DFT results

At the HSE level, Y2Si2O7 in P21/m shows an electronic dielectric constant of 2.98, a real part of the refractive index of 1.73, a linear birefringence of 0.013, a below-gap reflectance of 0.071 and an electronic polarizability αe of 13.4 Å³ per formula unit. Experimentally, Y2Si2O7 (phase not stated) has a refractive index of 1.731 (at 589 nm, least principal value). At the r²SCAN level, gadolinium disilicide on top of aluminum arsenide (001) shows an interface energy per unit area of -0.18 J/m^2.